Simulation summary

| Formula | Symmetry | Method | Remark | Result |
|---|---|---|---|---|
| LiCo₂GaO₄ | I4̄2m | r2SCAN | not the ground state | volume of the conventional unit cell 180.2 Å³; number of formula units Z 2; volume per atom 11.26 Å³ |
| LuAlO₃ | R3c | PBEsol | - | volume of the conventional unit cell (hexagonal axes) 300.7 Å³; number of formula units Z 6 |